First-principles data

1. ThNi8BeSi4 [I4/mcm, No. 140]: r2SCAN M_tot 0.00 μB per formula unit
2. Mg5Pd2 [P63/mmc]: r2SCAN M_tot 0.00 μB per formula unit
3. Lu3Si5 [P-62m, No. 189]: r2SCAN M_tot 0.00 μB per formula unit
4. NaMg5B10C2 [Amm2, No. 38]: r2SCAN M_tot 0.00 μB per formula unit
5. Fe5CoTe6 [R-3, No. 148]: PBEsol (remark: doubtful; another spin order may be lower) M_tot 6.18 μB per formula unit
6. CoAlSi [P21/m, No. 11]: r2SCAN M_tot 0.00 μB per formula unit
7. OsHBr6 [C2/m]: rVV10 M_tot 0.00 μB per formula unit
8. Ti4Co2Ge5 [Ibam, No. 72]: r2SCAN M_tot 1.29 μB per formula unit
9. Rb2NiI5 [I4mm, No. 107]: r2SCAN+U+rVV10 M_tot 1.00 μB per formula unit
10. V9Mn2 [C2/m, No. 12]: r2SCAN M_tot 0.00 μB per formula unit
11. Sr2Rh3ZnP4 [C222, No. 21]: r2SCAN M_tot 0.00 μB per formula unit
12. Fe3O4 (ferrosoferric oxide) [Fd-3m, No. 227]: AM05 (remark: not the ground state) M_tot 6.00 μB per formula unit
13. Sr3FeRuO8 [R3m, No. 160]: PBEsol (remark: another spin order may be lower) M_tot 0.80 μB per formula unit
14. MnTe [Cmcm]: PBE M_tot 0.00 μB per formula unit
15. BaCu2O2 [I41/amd, No. 141]: HSEsol M_tot 0.00 μB per formula unit
16. Ba2MnBr6 [P21/c]: r2SCAN+U+rVV10 M_tot 0.00 μB per formula unit